First-principles data

NaAgF4 in I4/mcm / r²SCAN / static permittivity: 5.2
NpSe2I2 in No. 12 / r2SCAN+rVV10 / hole density of states mass: 6.3 m_e / effective density of valence states at 300 K: 3.9e+20 per cm³ / distance to the next valence band of its spin: 0.00 eV
Pd3PtSe8 in No. 166 / r2SCAN+rVV10 / layer ionisation energy: 5.76 eV / layer electron affinity: 4.91 eV / layer thickness between outermost nuclei: 2.67 Å / layer strain when freed: -0.4 % / layer spacing in the crystal: 5.65 Å / shortest contact between layers: 3.66 Å
SrCaMgAsP in No. 36 / r2SCAN+rVV10 / electron density of states mass: 0.48 m_e / effective density of conduction states at 300 K: 8.3e+18 per cm³ / distance to the next conduction band: 1.36 eV / hole mass: 0.47 m_e / hole density of states mass: 0.64 m_e / effective density of valence states at 300 K: 1.3e+19 per cm³
Mn2PtSb6 in No. 162 / r²SCAN / energy of formation: -0.14 eV/atom
Ba2GaGeN in No. 11 / r2SCAN + SOC / valence spin splitting: 0.00 meV / valence spin splitting coefficient α: 0.00 eV Å / conduction spin splitting: 0.00 meV / conduction spin splitting coefficient α: 0.00 eV Å
L12 ThIn3, (111) surface plane, outermost layer ThIn3, subsurface ThIn3 / r²SCAN / work function: 3.86 eV
La5CuBi3 in P63/mcm / r2SCAN+rVV10 / quadrupole coupling size (Bi): 103 MHz / highest NQR line (Bi): 15.8 MHz
ordered Ga1.5Al0.5O3 in No. 2, aluminum vacancy, in the growth environment that most promotes this defect / r2SCAN with HSE06 band edges / formation energy with Fermi level at valence band top (charge +2): 4.34 eV / formation energy with Fermi level at valence band top (charge +1): 5.35 eV / formation energy with Fermi level at valence band top (charge -2): 9.71 eV / formation energy with Fermi level at valence band top (charge -3): 12.38 eV
TaSb3O8 in Pc / r2SCAN shifted to the HSE06 gap / refractive index at 589 nm (along a): 2.18 / refractive index at 589 nm (perpendicular to the ab plane): 2.27 / refractive index at 589 nm (along b): 2.30
As3Se2 in No. 166 / r2SCAN+rVV10 / permittivity at 633 nm (ε1): 17 / permittivity at 633 nm (ε2): 9.8
Ni2PtGe in No. 63 / r²SCAN / electrons per atom (filled shells, Ni 3d): 8.9 / band centre from the Fermi level (filled shells, Ni 3d): -1.73 eV / electrons per atom (filled shells, Pt 5d): 9.1 / band centre from the Fermi level (filled shells, Pt 5d): -3.45 eV / electrons per atom (filled shells, Ge 4s): 1.4 / band centre from the Fermi level (filled shells, Ge 4s): -10.28 eV